DFT results

C20H36NiS8 (space group P-1)
functional: r²SCAN+rVV10
hull distance: 78 meV per atom
cohesion energy: 4.24 eV/atom
ρ_calc: 1.48 g/cm³